Computed values

Formula  Case  Theory  Remark  Result
amorphous ZrO2  Li on Zr's site  DFT-HSE06  this method failed its lab check; a learned potential made the glass  standard deviation over sites of the transition level above valence band (-1/-2) 0.29 eV; standard deviation over sites of the transition level above valence band (-2/-3) 0.14 eV; standard deviation over sites of the transition level above valence band (-1/-3) 0.14 eV
amorphous SiO2  interstitial Cu  DFT-HSE06  this method failed its lab check; a learned potential made the glass; HSE06 spreads holes too much in silica  standard deviation over sites of the transition level above valence band (+2/+1) 0.29 eV; standard deviation over sites of the transition level above valence band (+1/0) 0.19 eV; standard deviation over sites of the transition level above valence band (0/-1) 0.40 eV; standard deviation over sites of the transition level above valence band (+1/-1) 0.16 eV